Simulation summary

[HSE06 + spin-orbit coupling] wurtzite AlN (P63mc), electrons: max. power factor/τ (Seebeck magnitude ≥ 100 μV/K, T = 900 K) = 12 ×10¹⁰ W/(m K² s)
[optB86b-vdW] Mo (Im-3m): isotropic shear modulus = 122 GPa, isotropic modulus of elasticity E = 318 GPa, isotropic transverse contraction ratio = 0.304, C11 = 476 GPa, C12 = 168 GPa, C13 = 168 GPa; vs experiment: shear modulus 116 GPa (bcc), Young's modulus 320 GPa (bcc), Poisson's ratio 0.32 (isotropic), C11 460 GPa (bcc, single crystal, 298 K), C12 176 GPa (bcc)
[r2SCAN+rVV10] NaLiTlBr3 (P21/m): energy above the ground-state hull = 39 meV atom⁻¹, cohesive energy (E_coh) = 3.05 eV per atom, ρ_calc = 4.52 g/cm³, heat of formation with spin-orbit effects included = -1.427 eV per atom
[HSE06 hybrid DFT] NbTa2Mo3 (Amm2), on the lattice of NbW2Mo3: calculated band gap Eg = 0.00 eV
[GGA-PBEsol] Ga4PAs3 (Cm), neutral As-on-Ga antisite (As(Ga)) (site 1 of 8), 32-atom supercell, elemental reference states: defect formation enthalpy ΔHf = 2.14 eV
[HSE06 + spin-orbit coupling] barium chromate (Pnma), mobile holes (h⁺): absolute Seebeck coefficient S(T = 900 K) at doping level N = 1e+18 cm⁻³ = 860 μV/K, absolute Seebeck coefficient S(T = 900 K) at doping level N = 1e+19 cm⁻³ = 662 μV/K, absolute Seebeck coefficient S(T = 900 K) at doping level N = 1e+20 cm⁻³ = 464 μV/K, absolute Seebeck coefficient S(T = 900 K) at doping level N = 1e+21 cm⁻³ = 268 μV/K
[r2SCAN+rVV10 with HSE06 band edges] Nb2S9 (P-1), Cl substituting for S (Cl(S)), site multiplicity 2, Wyckoff letter i, coordinates 0.4, 0.09, 0.21: acceptor level (0/1-) above Ev = 0.69 eV, acceptor level (0/1-) below Ec = 1.35 eV
[HSE06 hybrid DFT] ZnPtSbO6 (P-31c): calculated Eg (one spin channel) = 4.13 eV
[r2SCAN with HSE06 band edges] hexagonal InGaO3 (P63/mmc), Mg on In's site: acceptor level (0/1-) above Ev = 0.94 eV, acceptor level (0/1-) below Ec = 2.33 eV
[r2SCAN meta-GGA] Ca2RhGa (P21/m): spectral width of the indefinite-permittivity range = 0.00 eV, interband ε2 averaged over 800–2500 nm = 29
[Boltzmann equation in r2SCAN] InGa3O6 (Cm): ratio of coherence conductivity κc to total lattice thermal conductivity κL at room temperature (BTE with the r2SCAN functional) = 2.00 %, max/min LTC anisotropy at room temperature (DFT-r2SCAN + BTE) = 1.81, lattice contribution to the thermal conductivity along the least conducting axis at room temperature, calculated by solving the BTE with the r²SCAN functional = 8.32 W/m-K, r2SCAN Boltzmann-equation mean phonon linewidth relative to frequency at room temperature = 1.60 %, orientation-averaged phonon thermal conductivity at room temperature from r²SCAN Boltzmann transport calculations = 11.29 W/m-K, isotropically averaged lattice contribution to the thermal conductivity for a crystallite size of 20 nm at room temperature (DFT, r2SCAN) = 4.17 W/m-K
[r2SCAN meta-GGA] trinickel phosphide (Pnma): resistivity–mean free path product along the worst axis = 24.7 ×10⁻¹⁶ Ω m²
[HSE06 hybrid DFT] Mg4NbO5 (I4/m): frequency of the lowest Γ-point optical mode (negative values denote imaginary frequencies) = -296.2 cm⁻¹
[r2SCAN meta-GGA] La3GaOS5 (Pnma): rms vibrational amplitude of La in the a direction at 298 K = 0.084 Å, rms vibrational amplitude of La in the b direction at 298 K = 0.075 Å, u_rms,∥c(La, 298 K) = 0.087 Å, rms vibrational amplitude of Ga in the a direction at 298 K = 0.082 Å, rms vibrational amplitude of Ga in the b direction at 298 K = 0.087 Å, u_rms,∥c(Ga, 298 K) = 0.093 Å
[r2SCAN meta-GGA] HfMoN2 (P63/mmc): ρ_calc = 11.51 g/cm³, decomposition energy (negative if stable) = 401 meV atom⁻¹, cohesive energy (E_coh) = 6.27 eV per atom, density of states at the Fermi level = 0.73 per eV per atom
[r2SCAN meta-GGA] RbTlGeO3 (P-1): ⟨q_Bader⟩(Rb) = 0.86 e, ⟨q_Bader⟩(Tl) = 0.69 e, ⟨q_Bader⟩(Ge) = 2.36 e, ⟨q_Bader⟩(O) = -1.30 e
[MACE-MPA-0 (machine-learned potential)] Sn4Pb2STe5 (P3m1), uniaxial [11-20] strain of -3%: mean atomic volume = 32.1 Å3/atom
[r2SCAN meta-GGA] TbRh2Si2 (I4/mmm), (001) surface, ending in Tb over Si and, on the other side, ending in Si over 2 Rh: average surface formation energy = 1.68 J/m², tensile surface stress averaged over both faces and all in-plane directions = 0.0 N/m
[r2SCAN meta-GGA] HfVH4 (P4/mmm): ρ_calc = 8.45 g/cm³, decomposition energy (negative if stable) = 3 meV atom⁻¹, cohesive energy (E_coh) = 3.80 eV per atom, density of states at the Fermi level = 0.19 per eV per atom
[r2SCAN meta-GGA] Zr3Mn2In3 (P-62m): Zr–Mn nearest-neighbor distance = 2.81 Å, Mn–In nearest-neighbor distance = 2.89 Å
[r2SCAN meta-GGA] Hf3ZrC2Sb2 (P3m1): reflectivity at 450 nm = 44 %, reflectivity at 550 nm = 53 %, reflectivity at 633 nm = 59 %, reflectivity at 650 nm = 58 %
[r2SCAN+rVV10] WMo3Te4S4 (P-6m2), at a temperature of 300 K (remark: metallic, and in good metals electrons carry most of the heat; the lattice part leaves out scattering by electrons, so may be too high): lattice thermal conductivity (κl) along [100] = 52 W/m-K, lattice thermal conductivity along the b axis = 52 W/m-K, κ_lat (c axis) = 0.94 W/m-K
[r2SCAN meta-GGA] Ba2SrCa (F-43m): elastic tensor component C11 = 14.2 GPa, elastic tensor component C12 = 9.6 GPa, elastic tensor component C44 = 13.2 GPa
[MS-B86bl] boron monoselenide, atomically thin sheet (remark: doubtful: it includes the strain energy of another functional's geometry): E_form = -0.18 eV per atom